DFT results

optB88-vdW run on Hf5N5O2 (C2/m), neutral nitrogen monovacancy (site 3 of 3), supercell of 36 atoms finished: density of electronic states g(E) within roughly 0.4 eV on either side of the Fermi level = 0.121 states/eV per atom
WC run on Pb3La (Pm-3m) finished: density of electronic states g(E) within roughly 0.4 eV on either side of the Fermi level = 0.606 states/eV per atom